Computed values

BaRhZn2In (P4/mmm) | r2SCAN | C11: 153 GPa | C12: 20.0 GPa | C13: 11.7 GPa | C33: 202 GPa | C44: 8.6 GPa | C66: 22.8 GPa
SrIrGe2 (#166), +2.25% biaxial strain in the (0001) plane, other dimensions held | r2SCAN (remark: without LO-TO splitting) | highest phonon wavenumber at q = 0 (without LO–TO splitting): 176 cm⁻¹